r2SCAN+U run on monoclinic NiTl2Na3O6 [C2/m] finished: mean Bader charge (Na) = 0.87 e, mean Bader charge (Tl) = 1.49 e, mean Bader charge (Ni) = 1.43 e, mean Bader charge (O) = -1.17 e